Calculated properties

amorphous In95Hf5 oxide was studied in r²SCAN+rVV10 (remark: a learned potential made the glass), where its material density equals 6.995 g/cm3, its modulus of elasticity in tension equals 106.153 GPa, its average number of nearest neighbors per cation equals 5.600, its average bond distance equals 2.152 Å and its ΔE<sub>f</sub> equals -1.880 eV/atom.
Within r²SCAN+rVV10, non-crystalline Ta-Pb-Nb-O (cation ratio Ta:Pb:Nb = 58:36:6) (remark: a learned potential made the glass) is found to have a material density of 7.805 g/cm3, a modulus of elasticity in tension of 55.740 GPa, an average number of nearest neighbors per cation of 5.694, an average bond distance of 2.179 Å and a ΔE<sub>f</sub> of -2.626 eV/atom.
Within DFT (r2SCAN), Lu2B4O9 in Pc is found to have a D<sub>calc</sub> of 5.80 g/cm3, a decomposition energy (negative if stable) of 47 meV/atom and an atomization energy per atom of 6.92 eV/atom.
Within DFT (PBEsol), Cd<sub>2</sub>La in P6/mmm is found to have a D<sub>calc</sub> of 7.965 g/cm3, an average distance from each atom to its closest neighbor of 3.077 Å, an a-axis lattice constant of 5.061 Å, a c of 3.418 Å and a La-site bond length averaged over the 14 nearest neighbours of 3.390 Å.
non-crystalline silicon-selenium (13 at.% Si and 87 at.% Se) was studied in r²SCAN+rVV10 (remark: a learned potential made the glass), where its material density equals 3.90 g/cm3.
beta-NaVO3 in Pnma was studied in r²SCAN+rVV10, where its D<sub>calc</sub> equals 3.06 g/cm3, its decomposition energy (negative if stable) equals 8 meV/atom and its atomization energy per atom equals 5.43 eV/atom. In experiments on NaVO3 (Pnma), the density is 2.92 g/cm³ (β, metamunirite, calculated from unit cell, X-ray).
Hf2NbFe in P-3m1 was studied in DFT (r2SCAN), where its D<sub>calc</sub> equals 11.52 g/cm3, its decomposition energy (negative if stable) equals 44 meV/atom, its atomization energy per atom equals 6.01 eV/atom and its DOS(E<sub>F</sub>) equals 0.74 per eV per atom.
Within DFT (r2SCAN), B<sub>2</sub>O<sub>6</sub>Tl<sub>2</sub>Zr in R-3m is found to have a D<sub>calc</sub> of 6.46 g/cm3, a decomposition energy (negative if stable) of -2 meV/atom and an atomization energy per atom of 6.00 eV/atom.
Within DFT (r2SCAN), Ga<sub>3</sub>Ge<sub>4</sub>Pt<sub>4</sub> in P6<sub>3</sub>/mmc is found to have a D<sub>calc</sub> of 10.95 g/cm3, an atomization energy per atom of 4.70 eV/atom and a DOS(E<sub>F</sub>) of 0.318 per eV per atom.
GeNi<sub>5</sub>Pt<sub>2</sub> in Immm was studied in DFT (r2SCAN), where its D<sub>calc</sub> equals 12.75 g/cm3, its decomposition energy (negative if stable) equals 35 meV/atom, its atomization energy per atom equals 4.95 eV/atom and its DOS(E<sub>F</sub>) equals 0.63 per eV per atom.
Within DFT (r2SCAN), Al<sub>2</sub>Co<sub>4</sub>GeIn in Pmmm is found to have a D<sub>calc</sub> of 7.972 g/cm3, an average distance from each atom to its closest neighbor of 2.457 Å, an a-axis lattice constant of 2.938 Å, a unit-cell edge length b of 4.134 Å, a c of 8.182 Å and an average bond length from Al to its 14 closest atoms of 2.696 Å.
Gd<sub>4</sub>O<sub>4</sub>Se<sub>3</sub> in Cm was studied in DFT (r2SCAN), where its D<sub>calc</sub> equals 7.48 g/cm3, its decomposition energy (negative if stable) equals -10 meV/atom and its atomization energy per atom equals 6.23 eV/atom. In experiments on Gd4O4Se3 (phase not stated), the density is 7.35 g/cm³ (directly measured density).